Q: What does optB88-vdW give for C40 titanium disilicide [#180]?
A: The unit-cell volume is 129.3 Å³, the number of formula units Z is 3 and the volume per atom is 14.37 Å³.

Q: What does r²SCAN+rVV10 give for normal spinel magnesium aluminum oxide?
A: The conventional cell volume is 525.8 Å³ and the number of atoms in the cell is 56.

Task: estimate the r²SCAN result for Ti$_{2}$CSi MAX phase.
Answer: cell volume 103.1 Å³ and number of formula units Z 2

Q: What does r²SCAN give for Rb₂S₄SeTe [No. 1]?
A: The conventional cell volume is 254.0 Å³ and the number of formula units Z is 1.

Task: estimate the MACE-MPA-0 (machine-learned potential) result for AgAlGeSeS3 [P1].
Answer: cell volume 165.2 Å³ and number of atoms in the cell 7

Q: What does r²SCAN give for Y$_{3}$Ge$_{7}$ [#65]?
A: The unit cell volume (20 atoms) is 413.8 Å³ and the volume per atom is 20.69 Å³.

Q: What does r²SCAN give for Ag$_{2}$HgSnS$_{4}$ [#121]?
A: The cell volume (Z = 2) is 395.6 Å³.

Q: What does r²SCAN give for potassium dithionate [#150]?
A: The unit cell volume is 520.8 Å³ and the number of atoms in the cell is 30.

Q: What does r²SCAN+D4 give for Cs$_{2}$K$_{4}$I$_{5}$Br [#38]?
A: The volume of the unit cell is 1157 Å³, the number of formula units Z is 2 and the volume per atom is 48.20 Å³.

Q: What does PBE give for rock-salt TiN [Fm-3m]?
A: The cell volume is 76.92 Å³ and the number of formula units Z is 4.

Task: estimate the r²SCAN result for CrV$_{2}$O$_{7}$ [#119].
Answer: volume of the conventional unit cell 221.0 Å³ and number of atoms in the cell 20

Q: What does SevenNet-0 (machine-learned potential) give for lead sulphide [#186]?
A: The unit cell volume is 134.1 Å³ and the number of atoms in the cell is 4.